First-principles data

Cu2FeGeS4 (I-42m) by DFT (PBEsol) (remark: other calculations of this phase find no net moment) → total spin moment per formula unit 3.83 μB
K5Pt2Au(HSO3)2(SO3)2Cl4 (P1) by r2SCAN meta-GGA → total spin moment per formula unit 0.00 μB
CsAlSbI7 (P3m1) by r²SCAN+rVV10 → total spin moment 0.00 μB per formula unit
RbAlGe2O6 (P-31m) by r²SCAN+rVV10 → total spin moment 0.00 μB/formula unit
α-Se2Br2 by r²SCAN+rVV10 → net magnetic moment per formula unit 0.00 μB
Na2MgSiS4 (I-42m) by r2SCAN meta-GGA → total spin moment 0.00 μB/formula unit
ZrCu5 (F-43m) by r²SCAN+rVV10 → total spin moment 0.00 μB/formula unit
Fe5Be2P (I4/mcm) by r2SCAN meta-GGA → net moment per formula unit 12.25 μB
CoMnF4 (P2/m) by r²SCAN+U → net moment per formula unit 4.00 μB
Ni2OSCl2 (Pmm2) by rev-vdW-DF2 → magnetic moment 0.40 μB/formula unit
VPt2Al4 (R-3m) by mBEEF (remark: not the ground state) → total spin moment per formula unit 0.00 μB
Y2NiAu (Amm2) by r2SCAN meta-GGA → net magnetic moment 0.00 μB per formula unit
Rh2TaVO8 (Imm2) by r²SCAN+rVV10 → net moment 0.00 μB/formula unit
HgMnTeO6 (Pna21) by r2SCAN meta-GGA → net magnetic moment 0.00 μB/formula unit
Hf2Bi (I4/mmm) by DFT (PBE) → net magnetic moment 0.00 μB/formula unit
BaCdSn (P-62m) by r2SCAN meta-GGA → magnetic moment 0.00 μB per formula unit
Cr3NiN (P2_1/m) by r2SCAN meta-GGA → magnetic moment 0.00 μB/formula unit
Ag16Ga8Al7SbTe32 (I-4) by DFT (PBEsol) → total magnetic moment 0.00 μB/formula unit
BaMn2P2O8 (P-3) by PBE+U → net magnetic moment 0.00 μB/formula unit
Mg2Zn2TeSe3 (C2) by HSEsol → net moment 0.00 μB/formula unit
Ca3MnAsF5 (P4/nmm) by r²SCAN+U → magnetic moment 0.00 μB per formula unit
Sb2O2ClF (P-1) by rev-vdW-DF2 → net moment 0.00 μB/formula unit
SbOF3 (P2_1/m) by r²SCAN+rVV10 → magnetic moment 0.00 μB per formula unit
Mn3TeCl4 (R-3m) by r²SCAN+U+rVV10 (remark: the magnetic order is undecided) → magnetic moment 5.00 μB per formula unit
Rb3TlZn6O8 (P2_1) by r2SCAN meta-GGA → magnetic moment 0.00 μB per formula unit
KCuThSe3 (P2_1/m) by r2SCAN meta-GGA → total magnetic moment 0.00 μB/formula unit
Pb2MnO4 (P4_2/mbc) by r2SCAN meta-GGA → total magnetic moment per formula unit 0.00 μB
KBe4As3 (P4/mmm) by r²SCAN+rVV10 → magnetic moment 0.00 μB/formula unit
CaGa (Cmcm) by r2SCAN meta-GGA → net moment 0.00 μB per formula unit
Fe2BiO (I4_1/amd) by r2SCAN meta-GGA → net moment per formula unit 0.00 μB
ziesite (Cu2V2O7) by r²SCAN+U → total spin moment per formula unit 0.00 μB
Ba2NiN2 (I4/mmm) by r2SCAN meta-GGA (remark: other calculations of this phase find no net moment) → total spin moment 2.0 μB/formula unit